DFT results

PbHfCl₆ (space group C2) by the Bethe-Salpeter equation (on r2SCAN's bands) → BSE-calculated electron–hole binding energy of the lowest-lying spin-singlet exciton 1.256 eV, singlet–triplet exchange splitting of the lowest exciton 254.2 meV, lowest bright exciton oscillator strength for optimally polarised light 6.1 per nm³, total oscillator strength per unit volume of the lowest-energy bright exciton 2.02 per nm³, energy spacing from the lowest singlet exciton (S_1) to the first nondark one 0.000 meV, energy of the first bright exciton relative to the lowest singlet exciton 0.000 meV
Mg₃Pd₂Ga₂ (space group R-3m) by r2SCAN → enthalpy of formation -0.5 eV atom⁻¹
BaSe(100)/CdTe(110) junction, lattice match 2 by r2SCAN+rVV10 with HSE06 band edges → ΔE_v (BaSe relative to CdTe) -0.612 eV, ΔE_c (BaSe relative to CdTe) 0.764 eV
La₂In₃Al₂ (space group C2/m) by r2SCAN → lightness (L*) 82, CIELAB red-green coordinate a* -1, CIELAB b* (+ yellow, − blue) 0.00, CIELAB chroma 1
Rb₃La₂NdO₆ (space group C2/m) by r2SCAN shifted to the HSE06 gap (remark: 4f levels left out) → direct optical absorption onset E_onset at 1 μm⁻¹ 4.89 eV, calculated onset–gap separation (E_onset − E_gap) 0.04 eV, direct optical absorption onset E_onset at 10 μm⁻¹ 5.43 eV, absorption coefficient at 589 nm from direct transitions 0.00 per μm, ideal solar conversion efficiency of a 0.5 micron thick PV cell without phonon-assisted absorption 0.0 %
AgLiCdSiS₄ (space group I-4) by Hartree-Fock → lowest zone-center optical phonon frequency (negative if imaginary) 58.06 cm⁻¹
lanthanum disilicate (space group C2/m), point defect N_O, 2c (0, 0, 0.5) by r2SCAN with HSE06 band edges → zero-phonon line (ZPL) for electron capture at q = 0 3.84 eV, E_rel (e⁻ capture at q = 0) 1.27 eV, mean phonon energy E_ph for capture of an electron by the 0 charge state 77 meV, Huang–Rhys factor (lower bound) for electron capture in the 0 charge state 16.6, luminescence band maximum for radiative capture of an electron by the defect with charge 0 2.57 eV
Nb₃Co₈Pt (space group P3m1) by r2SCAN with spin–orbit coupling → total spin magnetisation (μ₀M_spin) 1.05 T
BiTi4N2S (space group P-6m2) by r2SCAN → N NQCC (absolute value) 0.130 MHz, highest NQR transition frequency for N 0.098 MHz, zz component of the S electric-field-gradient tensor in its principal axis system 2.61 ×10²¹ V/m², S quadrupolar asymmetry parameter η_Q 0.00, S NQCC (absolute value) 4.39 MHz, highest NQR transition frequency for S 2.19 MHz
Y2WC2 (space group P42/mnm) by r2SCAN → mean atomic volume 16 Å^3/atom
La₂Ir (space group Pnnm) by PBEsol → mean atomic volume 32 Å^3/atom
Cs₂InW₃O₁₂ (space group R-3m) by r2SCAN → distance between the nearest tungsten and oxygen atoms 1.87 Å, distance between the nearest indium and oxygen atoms 2.14 Å, distance between the nearest cesium and oxygen atoms 3.19 Å